TlNiRu₂O₈ in C2/m | r²SCAN+U | electric field gradient (EFG) Vzz at thallium nuclei: -12.8 ×10²¹ V/m² | electric field gradient asymmetry η at the thallium nucleus: 0.05 | electric field gradient (EFG) Vzz at nickel nuclei: -2.82 ×10²¹ V/m² | electric field gradient asymmetry η at the nickel nucleus: 0.17 | size of the Ni NMR quadrupolar coupling CQ: 11.0 MHz | highest ν_NQR(Ni): 5.54 MHz
TiMnSn in P6₃/mmc | r2SCAN | electric field gradient (EFG) Vzz at titanium nuclei: -1.66 ×10²¹ V/m² | electric field gradient asymmetry η at the titanium nucleus: 0.00 | size of the Ti NMR quadrupolar coupling CQ: 9.91 MHz | highest ν_NQR(Ti): 2.12 MHz | electric field gradient (EFG) Vzz at manganese nuclei: 3.01 ×10²¹ V/m² | electric field gradient asymmetry η at the manganese nucleus: 0.00
NiSn₄ in Fddd | r2SCAN | electric field gradient (EFG) Vzz at nickel nuclei: -1.30 ×10²¹ V/m² | electric field gradient asymmetry η at the nickel nucleus: 0.83 | size of the Ni NMR quadrupolar coupling CQ: 5.09 MHz | highest ν_NQR(Ni): 2.82 MHz | electric field gradient (EFG) Vzz at tin nuclei: -11.0 ×10²¹ V/m² | electric field gradient asymmetry η at the tin nucleus: 0.55
Sr4HfTi3O12 in Cmmm | r2SCAN | electric field gradient (EFG) Vzz at strontium nuclei: -0.118 ×10²¹ V/m² | electric field gradient asymmetry η at the strontium nucleus: 0.66 | size of the Sr NMR quadrupolar coupling CQ: 0.873 MHz | highest ν_NQR(Sr): 0.140 MHz | electric field gradient (EFG) Vzz at hafnium nuclei: -21.3 ×10²¹ V/m² | electric field gradient asymmetry η at the hafnium nucleus: 0.37
La₂RhIr₃Si₄ in P4̄m2 | r2SCAN | electric field gradient (EFG) Vzz at lanthanum nuclei: 6.05 ×10²¹ V/m² | electric field gradient asymmetry η at the lanthanum nucleus: 0.24 | size of the La NMR quadrupolar coupling CQ: 30.2 MHz | highest ν_NQR(La): 6.43 MHz | electric field gradient asymmetry η at the rhodium nucleus: 0.00
Sr2CaPd3Sb4 in P-4m2 | r²SCAN+rVV10 | electric field gradient (EFG) Vzz at strontium nuclei: 3.15 ×10²¹ V/m² | electric field gradient asymmetry η at the strontium nucleus: 0.21 | size of the Sr NMR quadrupolar coupling CQ: 23.3 MHz | highest ν_NQR(Sr): 3.86 MHz | electric field gradient (EFG) Vzz at calcium nuclei: -0.24 ×10²¹ V/m² | electric field gradient asymmetry η at the calcium nucleus: 0.00
ErCoGe₂ in Cmcm | r2SCAN | electric field gradient (EFG) Vzz at cobalt nuclei: 0.36 ×10²¹ V/m² | electric field gradient asymmetry η at the cobalt nucleus: 0.68 | size of the Co NMR quadrupolar coupling CQ: 3.70 MHz | highest ν_NQR(Co): 0.753 MHz
Pd₁₂CuAl₃ in P4/mmm | r2SCAN | electric field gradient (EFG) Vzz at copper nuclei: 0.28 ×10²¹ V/m² | electric field gradient asymmetry η at the copper nucleus: 0.00 | size of the Cu NMR quadrupolar coupling CQ: 1.50 MHz | highest ν_NQR(Cu): 0.752 MHz